Computed values

Formula	Space group	Theory	Remark	Energy of mixing ΔE_mix (reference states: YbNi₂Si₂ and YbCo₂Si₂, both in space group I4/mmm) [meV atom⁻¹]
Yb₂CoNi₃Si₄	C222	TM	doubtful: it includes the strain energy of another functional's geometry	7.031